CaSe·2H2O (P4mm) was studied in r²SCAN+rVV10, where its density ρ equals 2.93 g cm⁻³, its energy relative to competing phases equals 40 meV per atom and its cohesive energy per atom equals 3.84 eV per atom.